triclinic HfPd₄Au₅ in P1̄ by r2SCAN -> ħω_p 4.26 eV, rms electron group velocity at EF 5.77 ×10⁵ m/s, ρ·λ 16.5 ×10⁻¹⁶ Ω m², plasma frequency along the direction where it is lowest 3.60 eV, largest principal plasma frequency 5.17 eV, ρλ product along the best axis 11.4 ×10⁻¹⁶ Ω m²